Crystal, Space group, Theory, Result
NbMoIrAg, Pmm2, DFT-PBE, conventional cell volume (Z = 1) 64.47 Å³
Ba2TaMoO6, Fm-3m, r²SCAN+U, cell volume (Z = 4) 558.0 Å³